Simulation summary

BaMg2Sn2O7 (I4/mmm, No. 139) by r2SCAN shifted to the HSE06 gap -> direct absorption edge (α = 1 μm⁻¹) 3.97 eV, calculated offset of the absorption onset above the band gap 0.77 eV, direct absorption edge (α = 10 μm⁻¹) 4.72 eV, 589 nm absorption coefficient due to k-conserving transitions 0.00 per μm, ideal PCE at 0.5 μm absorber thickness (direct transitions only) 0.0 %
Ta2Si (211) (I4/mcm)/ZnTe (100) (F-43m) junction by r2SCAN+rVV10 (remark: this method failed a lab check: work of separation) -> work of interfacial separation 1.79 J/m2
Ca3GeAs4 (Pnma, No. 62) by r2SCAN+rVV10 -> hull distance 110 meV atom⁻¹, cohesive energy (E_coh) 3.78 eV/atom, density 4.18 g/cm^3
KTbS2 (R-3m, No. 166), chlorine incorporated on the sulfur sublattice (ClS), in the growth limit that most favours this defect by r2SCAN+rVV10 with HSE06 band edges -> formation energy (EF = Eg/2) -0.40 eV
C12H14N2O4S (Pc, No. 7) by r2SCAN+rVV10 -> atomic volume 9.4 Å^3/atom
TlHgAuS2 (P2/c) by r2SCAN+rVV10 -> calculated direct band gap with SOC 1.06 eV
(11-1)-oriented BiInS2 surface (P21/m, No. 11) by r2SCAN+rVV10 -> workfunction 4.54 eV
Cs2PoO3 (P321) by r2SCAN+rVV10 -> dNN(Po–O) 1.97 Å, dNN(Cs–O) 3.01 Å